When PtAsP in P213 is calculated with DFT-HSE06, the theoretical Eg (direct) is 1.79 eV, the theoretical band gap including spin-orbit coupling is 1.11 eV and the theoretical minimum direct band gap with spin-orbit coupling is 1.79 eV.
When C20H14F4I2N4O2 in P-1 is calculated with DFT-HSE06, the theoretical Eg (direct) is 4.47 eV, the theoretical band gap including spin-orbit coupling is 4.18 eV and the theoretical minimum direct band gap with spin-orbit coupling is 4.39 eV.